Formula; Space group; Method; Result
RuNbN2; P4/mmm; DFT-PBE; "volume of the unit cell 41.66 Å³; number of atoms in the cell 4"
Ga2InPt3La3; Amm2; PET-MAD-S 1.6 (machine-learned potential); unit cell volume (Z = 2) 406.8 Å³
NiSnSeS2; C2/m; rVV10; "cell volume 477.9 Å³; number of atoms in the cell 20; volume per atom 23.90 Å³"
Ga3B3As4Bi2; P3m1; DFT (r2SCAN); conventional cell volume (12 atoms) 251.8 Å³